crystal	space group	case	functional	centre-to-centre vertical distance between the film's highest and lowest atoms other than hydrogen [Å]	smallest separation between two non-hydrogen atoms [Å]
ordered Sn0.25Ge0.75	C2	(100) surface plane, 10.4 Å film, hydrogen-capped	DFT-r2SCAN	8.447	2.438